With r2SCAN meta-GGA, we obtain for tetragonal Ti2ZrFe2Ra3Ge2N6 [P4/nmm, no. 129] a conventional cell volume of 537.0 Å³, a number of formula units Z of 2 and a volume per atom of 16.78 Å³.
With MACE-MPA-0 (machine-learned potential), we obtain for rhombohedral Ga2HgSr2O6 [R-3m, no. 166] a volume of the conventional unit cell (hexagonal axes, 33 atoms) of 566.1 Å³ and a volume per atom of 17.16 Å³.
Calculations on orthorhombic barium zincate (BaZnO2) [Cmcm, no. 63] with optB88-vdW yield a volume of the unit cell of 251.0 Å³ and a number of atoms in the cell of 16.
With r2SCAN meta-GGA, we obtain for hexagonal Mo3W2Mg3N10 [P63/mmc, no. 194] a unit cell volume of 345.2 Å³, a number of formula units Z of 2 and a volume per atom of 9.590 Å³.
Calculations on orthorhombic Fe3Cr3Ge2 [Amm2, no. 38] with GGA-PBEsol yield a cell volume (Z = 2) of 185.8 Å³ and a volume per atom of 11.61 Å³.
With HSE06 hybrid DFT, we obtain for orthorhombic Fe2Mn4Si3Ge3 [Imm2, no. 44] (remark: doubtful) a cell volume V of 388.6 Å³ and a number of atoms in the cell of 24.
Calculations on cubic TlPd [Pm-3m, no. 221] with r2SCAN meta-GGA yield a unit cell volume (2 atoms) of 38.12 Å³.
With r2SCAN meta-GGA, we obtain for Sc7Pd2Se2 [Imm2] a unit cell volume (Z = 2) of 455.4 Å³.